Cu2P7 (space group C2/m), Ge on P's site, site 8j at 0.12 0.34 0.17 by r2SCAN with HSE06 band edges → transition level ε(−/0) measured from the VBM 0.05 eV, transition level ε(−/0) measured down from the CBM 1.24 eV